Computed values

tetragonal LiBiO2 (P4mm) by DFT (LDA) (remark: doubtful) -> orientationally averaged effective hole mass (harmonic average) 1.191 mₑ
h-boron nitride (P6_3/mmc), +2% strain applied along the [11-20] axis by DFT (LDA) (remark: doubtful) -> orientationally averaged effective hole mass (harmonic average) 1.003 mₑ
orthorhombic ordered In0.5Al0.5P0.5As0.5 (Pmm2) by WC -> orientationally averaged effective hole mass (harmonic average) 0.175 mₑ
YScGa2O6 (P-3m1), -3% biaxial strain in the (10-10) plane by DFT-r2SCAN -> orientationally averaged effective hole mass (harmonic average) 1.158 mₑ, strain energy 19.44 meV per atom, half-trace of the in-plane stress tensor (compression negative) -9.001 GPa
monoclinic ordered CsGeBr1.5I1.5 (Cm), -2.4% (001) biaxial strain by DFT (LDA) (remark: doubtful: the gap is so narrow that the bands may be inverted) -> orientationally averaged effective hole mass (harmonic average) 0.083 mₑ
wurtzite aluminum nitride, +4.5% (0001) biaxial strain by LDA (VWN) -> orientationally averaged effective hole mass (harmonic average) 0.616 mₑ
BP (P-6m2), +1% biaxial strain in the (0001) plane by GFN1-xTB (tight binding) -> orientationally averaged effective hole mass (harmonic average) 0.318 mₑ, strain energy 5.433 meV per atom, half-trace of the in-plane stress tensor (compression negative) 5.330 GPa
rhombohedral BGaP2 (R3m) by DFT (LDA) -> orientationally averaged effective hole mass (harmonic average) 0.259 mₑ
Sc3AlN4 (I4/mmm), +1% biaxial strain in the (001) plane, other dimensions held by optB88-vdW -> orientationally averaged effective hole mass (harmonic average) 0.350 mₑ
HgZnSn2O6 (R3), -1.2% biaxial strain in the (0001) plane by optB88-vdW -> orientationally averaged effective hole mass (harmonic average) 2.318 mₑ, strain energy 3.316 meV per atom, half-trace of the in-plane stress tensor (compression negative) -3.595 GPa
geikielite (magnesium titanate) (R-3) by revPBE (remark: doubtful) -> orientationally averaged effective hole mass (harmonic average) 2.554 mₑ
cubic potassium bismuthide (Fm-3m), at p = 0.5 GPa by GLLB-SC -> orientationally averaged effective hole mass (harmonic average) 0.611 mₑ